First-principles data

N₆Pm₅Sm (C2/m) by DFT-r2SCAN => m_e* 0.13 m0
In3GaS4 (Cmcm) by DFT-PBEsol => m_e* 0.39 m0
LaNp₂Se₆Tl₃ (C2/m) by r2SCAN+rVV10 => m_e* 0.64 m0
Y3Ti4O12 (Pnma) by r2SCAN+U => m_e* 4.50 m0
AgMgSe₂Tl (Cmme) by r2SCAN+rVV10 => m_e* 0.30 m0
Se2Br2 (Aea2) by r2SCAN+rVV10 => m_e* 1.70 m0
hexagonal LiO, under uniaxial strain of -1.5% in the [11̄00] direction by AM05 => m_e* 0.89 m0
C₂₆H₃₄N₄ (P1̄) by r2SCAN+rVV10 => m_e* 2.50 m0
CdIn4As4S (R3m) by r2SCAN+rVV10 => m_e* 0.03 m0
Y2AgGaO5 (P31m) by r2SCAN, without spin-orbit coupling, over all directions => m_e* 0.49 m0
Ba₂CeSe₅Zn (Cmc2₁) by r2SCAN+rVV10 => m_e* 26.00 m0
C₁₈H₁₃N₃ (P1̄) by r2SCAN+rVV10 => m_e* 8.00 m0
CrHgO₆Se (C2) by DFT-r2SCAN => m_e* 4.70 m0
Co₂O₆PaRb₂ (Cm) by r2SCAN+U => m_e* 17.00 m0
CmSbBr₆ (C2) by r2SCAN+rVV10 => m_e* 48.00 m0
C₂₂H₄₂Si₂ (P1̄) by r2SCAN+rVV10 => m_e* 6.40 m0
CoCsS₃Tm (Cmcm) by r2SCAN+rVV10 => m_e* 3.30 m0
Co₂O₂₄P₆Ti₃V (P1) by r2SCAN+U => m_e* 23.00 m0
Cs₂H₆Pd (Fm3̄m) by DFT-r2SCAN => m_e* 0.99 m0
CdI2-type HfSe₂ by r2SCAN+rVV10 => m_e* 0.52 m0
N₃PSi₄ (C2/m) by vdW-DF2 (remark: doubtful: the gap is so narrow that the bands may be inverted) => m_e* 0.36 m0
Cl₈CrKSn₂ (P1̄) by r2SCAN+U+rVV10 => m_e* 4.50 m0
CaAg(SeO4)2 (C2/m) by DFT-r2SCAN => m_e* 22.00 m0
Ag₃NaTe₄Ti (P4̄3m) by DFT-PBEsol => m_e* 1.49 m0